Computed values

According to DFT-r2SCAN, SrPd2In2 [Pnma] has a plasma frequency ωp of 3.95 eV, a Fermi velocity vF (rms) of 5.41 ×10⁵ m/s, a ρλ of 18.3 ×10⁻¹⁶ Ω m², a minimum plasma energy ħω_p of 2.84 eV, a max. plasma freq. of 5.24 eV and a resistivity scaling figure of merit ρλ for the best axis of 10.5 ×10⁻¹⁶ Ω m². At the DFT-r2SCAN level, YRhSi [P4/nmm] shows a plasma frequency ωp of 3.26 eV, a Fermi velocity vF (rms) of 4.30 ×10⁵ m/s, a ρλ of 21.0 ×10⁻¹⁶ Ω m², a minimum plasma energy ħω_p of 3.03 eV, a max. plasma freq. of 3.37 eV and a resistivity scaling figure of merit ρλ for the best axis of 19.0 ×10⁻¹⁶ Ω m².